{"compound": "chalcopyrite CuAlS2", "method": "PET-OMAD, Reuss's bound at 300 K, on a structure that the potential relaxed and DFT didn't", "B0 [GPa]": 88, "measured": "bulk modulus 94 GPa (chalcopyrite)"}